Simulation summary

Task: estimate the r²SCAN+rVV10 result for amorphous 69.5SiO2–19.8Al2O3–10.8TiO2 (mol%) (remark: a learned potential made the glass).
Answer: harmonic specific heat at 100 K 0.260 J g⁻¹ K⁻¹, harmonic specific heat at 150 K 0.415 J g⁻¹ K⁻¹, harmonic specific heat at 200 K 0.546 J g⁻¹ K⁻¹, harmonic specific heat at 250 K 0.655 J g⁻¹ K⁻¹, harmonic specific heat at room temperature 0.744 J g⁻¹ K⁻¹ and harmonic specific heat at 400 K 0.877 J g⁻¹ K⁻¹

Task: estimate the r²SCAN+rVV10 result for amorphous Ge38As31Se31 (remark: a learned potential made the glass).
Answer: harmonic specific heat at 100 K 0.221 J g⁻¹ K⁻¹, harmonic specific heat at 150 K 0.270 J g⁻¹ K⁻¹, harmonic specific heat at 200 K 0.293 J g⁻¹ K⁻¹, harmonic specific heat at 250 K 0.306 J g⁻¹ K⁻¹, harmonic specific heat at room temperature 0.313 J g⁻¹ K⁻¹ and harmonic specific heat at 400 K 0.321 J g⁻¹ K⁻¹

Task: estimate the r²SCAN result for amorphous Co35Fe27B24Si14 (remark: a learned potential made the glass).
Answer: harmonic specific heat at 500 K 0.550 J g⁻¹ K⁻¹ and harmonic specific heat at 600 K 0.562 J g⁻¹ K⁻¹

Q: What does r²SCAN+rVV10 give for a-As16Ge14Se70 (remark: a learned potential made the glass)?
A: The harmonic specific heat at 100 K is 0.221 J g⁻¹ K⁻¹, the harmonic specific heat at 150 K is 0.265 J g⁻¹ K⁻¹, the harmonic specific heat at 200 K is 0.286 J g⁻¹ K⁻¹, the harmonic specific heat at 250 K is 0.298 J g⁻¹ K⁻¹, the harmonic specific heat at room temperature is 0.305 J g⁻¹ K⁻¹ and the harmonic specific heat at 400 K is 0.312 J g⁻¹ K⁻¹.

Task: estimate the r²SCAN result for a-Fe45Co28B15Zr12 (remark: a learned potential made the glass).
Answer: harmonic specific heat at 100 K 0.229 J g⁻¹ K⁻¹, harmonic specific heat at 150 K 0.313 J g⁻¹ K⁻¹, harmonic specific heat at 200 K 0.361 J g⁻¹ K⁻¹, harmonic specific heat at 250 K 0.389 J g⁻¹ K⁻¹, harmonic specific heat at room temperature 0.408 J g⁻¹ K⁻¹ and harmonic specific heat at 400 K 0.429 J g⁻¹ K⁻¹

Q: What does r²SCAN+rVV10 give for amorphous 72.2TiO2–11.1Bi2O3–16.7PbO (mol%) (remark: a learned potential made the glass)?
A: The harmonic specific heat at 500 K is 0.466 J g⁻¹ K⁻¹ and the harmonic specific heat at 600 K is 0.481 J g⁻¹ K⁻¹.

Q: What does r²SCAN+rVV10 give for a-Si0.7Ca0.24B0.06O1.346N0.256 (remark: a learned potential made the glass)?
A: The harmonic specific heat at 100 K is 0.268 J g⁻¹ K⁻¹, the harmonic specific heat at 150 K is 0.418 J g⁻¹ K⁻¹, the harmonic specific heat at 200 K is 0.543 J g⁻¹ K⁻¹, the harmonic specific heat at 250 K is 0.645 J g⁻¹ K⁻¹, the harmonic specific heat at room temperature is 0.730 J g⁻¹ K⁻¹ and the harmonic specific heat at 400 K is 0.857 J g⁻¹ K⁻¹.

Task: estimate the r²SCAN+rVV10 result for a-C63H22Si9N6 (density 2.760 g/cm³) (remark: a learned potential made the glass; the glass is under strong stress).
Answer: harmonic specific heat at 100 K 0.121 J g⁻¹ K⁻¹, harmonic specific heat at 150 K 0.266 J g⁻¹ K⁻¹, harmonic specific heat at 200 K 0.428 J g⁻¹ K⁻¹, harmonic specific heat at 250 K 0.594 J g⁻¹ K⁻¹, harmonic specific heat at room temperature 0.755 J g⁻¹ K⁻¹ and harmonic specific heat at 400 K 1.04 J g⁻¹ K⁻¹

Task: estimate the r²SCAN+rVV10 result for amorphous 59.5SnO2–10.7In2O3–21.4SiO2–8.3Ga2O3 (mol%) (remark: a learned potential made the glass).
Answer: harmonic specific heat at 500 K 0.497 J g⁻¹ K⁻¹ and harmonic specific heat at 600 K 0.517 J g⁻¹ K⁻¹

Task: estimate the r²SCAN+rVV10 result for amorphous La90Zr10 oxide (remark: a learned potential made the glass).
Answer: harmonic specific heat at 500 K 0.377 J g⁻¹ K⁻¹ and harmonic specific heat at 600 K 0.383 J g⁻¹ K⁻¹

Q: What does r²SCAN+rVV10 give for a-B0.58Si0.42O1.537N0.116 (remark: a learned potential made the glass; the cells have voids)?
A: The harmonic specific heat at 500 K is 1.09 J g⁻¹ K⁻¹ and the harmonic specific heat at 600 K is 1.18 J g⁻¹ K⁻¹.

Q: What does r²SCAN+rVV10 give for a-C38Si32H30 (density 2.002 g/cm³) (remark: a learned potential made the glass)?
A: The harmonic specific heat at 500 K is 1.24 J g⁻¹ K⁻¹ and the harmonic specific heat at 600 K is 1.34 J g⁻¹ K⁻¹.

Q: What does r²SCAN+rVV10 give for a-La0.5Al0.4Hf0.1O0.926N0.416 (remark: a learned potential made the glass)?
A: The harmonic specific heat at 500 K is 0.439 J g⁻¹ K⁻¹ and the harmonic specific heat at 600 K is 0.454 J g⁻¹ K⁻¹.

Q: What does r²SCAN give for a-Fe62B29C9 (remark: a learned potential made the glass)?
A: The harmonic specific heat at 500 K is 0.587 J g⁻¹ K⁻¹ and the harmonic specific heat at 600 K is 0.603 J g⁻¹ K⁻¹.

Q: What does r²SCAN+rVV10 give for amorphous Hf50Si23Lu16Al11 oxide (remark: a learned potential made the glass)?
A: The harmonic specific heat at 100 K is 0.133 J g⁻¹ K⁻¹, the harmonic specific heat at 150 K is 0.199 J g⁻¹ K⁻¹, the harmonic specific heat at 200 K is 0.252 J g⁻¹ K⁻¹, the harmonic specific heat at 250 K is 0.293 J g⁻¹ K⁻¹, the harmonic specific heat at room temperature is 0.325 J g⁻¹ K⁻¹ and the harmonic specific heat at 400 K is 0.368 J g⁻¹ K⁻¹.

Task: estimate the r²SCAN+rVV10 result for a-Zn20Sn20O60 (remark: a learned potential made the glass).
Answer: harmonic specific heat at 500 K 0.485 J g⁻¹ K⁻¹ and harmonic specific heat at 600 K 0.500 J g⁻¹ K⁻¹